First-principles data

Q: What does DFT-r2SCAN give for C11b NbSi2?
A: The unit cell dimension a is 3.272 Å, the unit cell dimension c is 8.201 Å, the density is 5.640 g/cm^3, the mean nearest-neighbour distance is 2.679 Å, the minimum first-shell distance around Nb is 2.695 Å and the largest Nb–ligand distance in the first coordination shell is 2.718 Å.
In experiments on NbSi2 (P6222), the density is 5.7 g/cm³ (X-ray).

Task: estimate the r2SCAN+rVV10 result for SrB2F8 [P-3m1].
Answer: unit cell dimension a 5.799 Å, unit cell dimension c 4.656 Å, density 3.198 g/cm^3 and mean nearest-neighbour distance 1.493 Å